Task: estimate the r²SCAN result for Sc2Nb2AlC2Cl [R-3m, no. 166].
Answer: volume of the unit cell (hexagonal axes, 48 atoms) 768.0 Å³

Q: What does LDA give for VB [I4_1/amd, no. 141]?
A: The volume of the unit cell is 138.1 Å³, the number of atoms in the cell is 16 and the volume per atom is 8.634 Å³.

Task: estimate the r²SCAN+rVV10 result for CaBe2As2 [P-3m1].
Answer: volume of the unit cell (5 atoms) 87.55 Å³ and volume per atom 17.51 Å³

Task: estimate the r²SCAN result for Mg3Ti2 [R-3m, no. 166].
Answer: volume of the unit cell (hexagonal axes) 300.3 Å³, number of formula units Z 3 and volume per atom 20.02 Å³

Task: estimate the PBEsol result for SnSi2CGe2 [Imm2, no. 44].
Answer: volume of the unit cell 229.4 Å³ and number of atoms in the cell 12

Q: What does BEEF-vdW give for PtTl2F6 [P-3m1, no. 164]?
A: The volume of the unit cell (Z = 1) is 170.3 Å³ and the volume per atom is 18.93 Å³.

Task: estimate the LDA result for antifluorite Na2Se.
Answer: volume of the unit cell 296.4 Å³, number of atoms in the cell 12 and volume per atom 24.70 Å³

Q: What does PET-OMat-S (machine-learned potential) give for Ca2ScS3 [P-3m1, no. 164]?
A: The volume of the unit cell is 126.6 Å³, the number of formula units Z is 1 and the volume per atom is 21.10 Å³.

Task: estimate the PET-OMat-S (machine-learned potential) result for CsAgMoS4 [F-43m, no. 216].
Answer: volume of the unit cell (Z = 4) 1258 Å³

Q: What does r²SCAN+rVV10 give for Ta2N2Se [P-3m1, no. 164]?
A: The volume of the unit cell (5 atoms) is 68.95 Å³ and the volume per atom is 13.79 Å³.

Q: What does r²SCAN+D3(BJ)-ATM+SOC give for Ca4TaNbN6 [C2, no. 5]?
A: The volume of the unit cell (24 atoms) is 306.3 Å³.

Task: estimate the r²SCAN result for Sr2CuO3 [Immm, no. 71].
Answer: volume of the unit cell (Z = 2) 174.6 Å³ and volume per atom 14.55 Å³